DFT results

cubic Mn4Co8SnPb3 (Pm-3m), under uniaxial strain of -1.6% in the [001] direction by PBEsol → mean atomic volume 13.3 A^3/atom
monoclinic Y2RhSnSi (C2/m) by r2SCAN → mean atomic volume 21.8 A^3/atom
monoclinic GeSi2O6 (C2) by r2SCAN → mean atomic volume 12.9 A^3/atom
hexagonal Cs2CeGe3O9 (P63/m) by r2SCAN → mean atomic volume 18.1 A^3/atom
CaIrAlSn (Cmc21), at 2 GPa by r2SCAN → mean atomic volume 20.3 A^3/atom
tetragonal CrRh4CuGa2 (P4/mmm) by r2SCAN → mean atomic volume 13.3 A^3/atom
tetragonal GaRuSbO6 (P42nm) by r2SCAN → mean atomic volume 10.7 A^3/atom
monoclinic TlCdFBr2 (P21/m) by vdW-DF3-opt1 → mean atomic volume 26.4 A^3/atom
monoclinic LiHgI3 (C2/m) by optB88-vdW → mean atomic volume 36.6 A^3/atom
orthorhombic MgCd3SeTe3 (Amm2) by HSE06 → mean atomic volume 33.2 A^3/atom
Ti2VMo6 (C2/m) by r2SCAN → mean atomic volume 15.4 A^3/atom
rhombohedral Cu4Ti3O8 (R-3m) by r²SCAN+U → mean atomic volume 11.8 A^3/atom
RhAsP (P21) by r2SCAN → mean atomic volume 16.3 A^3/atom
HfSi2O6 (C222), at 5 GPa by MACE-MPA-0 (machine-learned potential) → mean atomic volume 16.3 A^3/atom
cubic Cs2GaCrF6 (Fm-3m) by r²SCAN+U → mean atomic volume 17.9 A^3/atom
cubic Ba2BiMgO6 (Fm-3m) by r2SCAN → mean atomic volume 14.5 A^3/atom